Simulation summary

crystal; space group; system; method; result
Ba5BiAsO2; Cm; -; hybrid DFT (HSE06); calculated bandgap 1.7 eV
CsRbCO3; C2/c, no. 15; -; DFT (r2SCAN); "electron density-of-states effective mass 0.51 mₑ; NC (300 K) 9.1e+18 per cm³; energy separation between the two lowest conduction bands 1.32 eV; hole effective mass 15 mₑ; effective hole mass for density of states calculations 13 mₑ; effective density of states in the valence band at room temperature 1.2e+21 per cm³"
TeSeO(100) slab; P21/m, no. 11; Se-terminated, with O beneath; r2SCAN+rVV10; Se surface-atom displacement along the outward normal, referenced to the slab center 0.15 angstrom
KPbYBr6; P-31c; -; r2SCAN+rVV10; formation energy from the elements -1.7 eV per atom
Ca3S2BrCl; Cm, no. 8; -; DFT (PBEsol); mean Ca-site bond distance (CN = 6) 2.819 angstrom
Mo2Ru3Ga; P4/mmm, no. 123; -; DFT (r2SCAN); "n(Mo 4d) per atom summed over filled states 5.0; normalized first moment of the occupied Mo 4d projected density of states about EF -2.84 eV; n(Ru 4d) per atom summed over filled states 7.3; normalized first moment of the occupied Ru 4d projected density of states about EF -2.72 eV; n(Ga 4s) per atom summed over filled states 1.0; normalized first moment of the occupied Ga 4s projected density of states about EF -7.68 eV"
Ti5C4N; Immm; neutral Ti vacancy, site 4i at 0 0 0.4, Ti-rich; DFT (r2SCAN); "unrelaxed E_form 8.14 eV; change in total magnetization 0.0 μB"
W3CrB3; Cmcm, no. 63; -; DFT (r2SCAN); "ωp 4.35 eV; square root of the mean-square Fermi velocity 4.50 ×10⁵ m/s; ρ0λ product 12.6 ×10⁻¹⁶ Ω m²; smallest principal plasma frequency 4.30 eV; largest principal value of ωp 4.44 eV; resistivity–mean free path product along the best axis 12.1 ×10⁻¹⁶ Ω m²"